La8CoRuRh2 (001) (#10), terminated by half a layer of Rh over 2 La | r²SCAN | γ_surf 0.9 J/m²
Co5Ga (110) (#12), terminated by half a layer of Ga over Co | r²SCAN | γ_surf 2.2 J/m²
Y2PdGa (10-1) (#11), terminated by Y over Y and Ga | r²SCAN | γ_surf 0.9 J/m²
BeZn2STe2 (10-10) (#186), 3.5 Å film | r²SCAN | γ_surf 0.2 J/m²
Ca3In2N3 (112) (#139) | r²SCAN | γ_surf 0.7 J/m²
GaAl5 (11-20) (#187), 5.7 Å film | HSE (remark: doubtful: it includes the strain energy of another functional's geometry) | γ_surf 0.8 J/m²
RbHg2 (011) (#74), terminated by Rb over Hg | r²SCAN | γ_surf 0.2 J/m²
C15 Laves phase BaPd2 (110) (#227), terminated by half a layer of Pd over BaPd | r²SCAN | γ_surf 1.0 J/m²
TlBi7O8Cl8 (P4mm), (001) surface | r2SCAN+rVV10 | γ_surf 0.2 J/m²
cadmium cyanamide (CdCN2) (#166), (11-20) surface, 15.9 Å film | GAM (remark: doubtful: it includes the strain energy of another functional's geometry) | γ_surf 0.4 J/m²
neodymium oxytungstate (Nd2WO6) (#142), (114) surface | r²SCAN | γ_surf 0.8 J/m²
Hf4RuZn3 (110) (#123), 4.6 Å film | r²SCAN | γ_surf 1.9 J/m²